r2SCAN with HSE06 band edges run on MgBeO2 in Pna21, #33, V_O, Wyckoff site 4a, x = 0.11, y = 0.15, z = 0.43 (remark: further charges may be stable) finished: FWHM at room temperature of the luminescence from electron capture by a centre of charge +2 = 0.78 eV
r2SCAN+SOC run on VCrRu in P3m1 finished: spin part of the magnetisation = 0.30 T
r2SCAN+rVV10 with HSE06 band edges run on trigonal ZrSe2(0001)/trigonal HfS2(0001) heterojunction finished: valence band offset (film relative to the substrate) = 1.15 eV, conduction band offset (film relative to the substrate) = 0.15 eV
DFT-r2SCAN run on ScMg2Au4Al in R-3m, #166 finished: absorption cross section per unit volume of a small sphere in water from 400 to 700 nm = 17 μm²/μm³, absorption cross section per unit volume of a small sphere in water from 700 to 1350 nm = 3.1 μm²/μm³
DFT-r2SCAN run on CuGa5Se8 in P-42m, #111, at a temperature of 300 K finished: frequency below which phonons contribute 50% of κL = 39 cm^-1, frequency below which phonons contribute 90% of κL = 79 cm^-1
rVV10 run on CrSb3S8 in R-3m, #166 finished: ΔHf = -0.38 eV per atom
DFT-r2SCAN run on bcc Cr, dilute S impurity (remark: it replaces Cr) finished: heat of solution ΔH_sol from the pure element = 1.30 eV, dissolution enthalpy under solute-saturated conditions = 3.09 eV, solute relaxation volume = -1.4 Å³ per solute atom, solute magnetic moment = 0.1 μB
r2SCAN+U shifted to the HSE06 gap run on orthorhombic Ni4Nb2O9 in Pbcn, #60 finished: refractive index n (λ → ∞) = 2.20, optical dielectric constant = 4.85, RI at 589 nm = 2.27, birefringence Δn at long wavelengths = 0.058, optical birefringence at 589 nm = 0.068, constringence = 25